First-principles data

[r²SCAN+rVV10] orthorhombic FrAuNpSe3 (francium gold neptunium selenide) (space group No. 63): magnitude of the Np spin magnetic moment with spin-orbit coupling = 2.95 μB, net spin magnetisation including spin-orbit coupling = 2.89 μB per formula unit
[r²SCAN+U] tetragonal K2CoNpO6 (potassium cobalt neptunium oxide) (space group No. 139): magnitude of the Co spin magnetic moment with spin-orbit coupling = 2.17 μB, magnitude of the Np spin magnetic moment with spin-orbit coupling = 0.82 μB
[r²SCAN] monoclinic Ba2Cu2SbO6 (space group No. 12): magnitude of the Cu spin magnetic moment with spin-orbit coupling = 0.33 μB, net spin magnetisation including spin-orbit coupling = 1.00 μB per formula unit
[r²SCAN] TaCo9Al2 (space group P4/mmm): magnitude of the Ta spin magnetic moment with spin-orbit coupling = 0.22 μB, net spin magnetisation including spin-orbit coupling = 13.56 μB per formula unit
[r²SCAN+U] tetragonal NaCu2CmF8 (space group No. 97): magnitude of the Cu spin magnetic moment with spin-orbit coupling = 0.78 μB, size of the spin moment μS per curium atom with spin-orbit interaction included = 6.28 μB, net spin magnetisation including spin-orbit coupling = 4.84 μB per formula unit
[r²SCAN+rVV10] trigonal SrInPuCl6 (strontium indium plutonium chloride) (space group No. 163): magnitude of the Pu spin magnetic moment with spin-orbit coupling = 4.55 μB, net spin magnetisation including spin-orbit coupling = 4.86 μB per formula unit
[r²SCAN+U] monoclinic MnGaTeO6 (space group No. 15): magnitude of the Mn spin magnetic moment with spin-orbit coupling = 3.47 μB, net spin magnetisation including spin-orbit coupling = 4.00 μB per formula unit
[r²SCAN+rVV10] C4H12Cl9NW3 (space group P-3m1): magnitude of the W spin magnetic moment with spin-orbit coupling = 0.60 μB
[r²SCAN+rVV10] triclinic CsLi2OsCl8 (cesium lithium osmium chloride) (space group No. 2): magnitude of the Os spin magnetic moment with spin-orbit coupling = 1.51 μB
[r²SCAN] monoclinic Ni-Rh-Ir compound Ni5Rh5Ir2 (space group No. 12): magnitude of the Ir spin magnetic moment with spin-orbit coupling = 0.33 μB, net spin magnetisation including spin-orbit coupling = 5.39 μB per formula unit
[r²SCAN+U] orthorhombic Pu(PO4)F (space group No. 62): magnitude of the Pu spin magnetic moment with spin-orbit coupling = 3.38 μB, net spin magnetisation including spin-orbit coupling = 3.85 μB per formula unit
[r²SCAN+U] KAcCoO4 (space group P21/m): magnitude of the Co spin magnetic moment with spin-orbit coupling = 2.95 μB, magnitude of the O spin magnetic moment with spin-orbit coupling = 0.37 μB
[r²SCAN+rVV10] monoclinic ordered Cs1.5K0.5NpTe3 (space group No. 12): magnitude of the Np spin magnetic moment with spin-orbit coupling = 3.12 μB
[r²SCAN+rVV10] Rb2PuZrTe4 (space group P2/m): magnitude of the Pu spin magnetic moment with spin-orbit coupling = 4.89 μB, magnitude of the Zr spin magnetic moment with spin-orbit coupling = 0.49 μB, net spin magnetisation including spin-orbit coupling = 5.85 μB per formula unit
[r²SCAN+U] trigonal Tl3SnV2F9 (thallium tin vanadium fluoride) (space group No. 164): magnitude of the V spin magnetic moment with spin-orbit coupling = 2.24 μB
[r²SCAN+U] rhombohedral MnHfF6 (manganese hafnium fluoride) (space group No. 148): magnitude of the Mn spin magnetic moment with spin-orbit coupling = 4.28 μB
[r²SCAN+U] trigonal LaCrUO6 (lanthanum chromium uranium oxide) (space group No. 163): magnitude of the Cr spin magnetic moment with spin-orbit coupling = 2.40 μB
[r²SCAN+U+rVV10] vacancy-ordered double perovskite Cs2WCl6: magnitude of the W spin magnetic moment with spin-orbit coupling = 1.24 μB
[r²SCAN+U] orthorhombic MnAm2SbO7 (space group No. 74): magnitude of the Mn spin magnetic moment with spin-orbit coupling = 3.74 μB, magnitude of the Am spin magnetic moment with spin-orbit coupling = 5.09 μB, net spin magnetisation including spin-orbit coupling = 15.69 μB per formula unit
[r²SCAN] EuGa2Sb2O7 (space group R32): magnitude of the Eu spin magnetic moment with spin-orbit coupling = 6.67 μB, net spin magnetisation including spin-orbit coupling = 6.89 μB per formula unit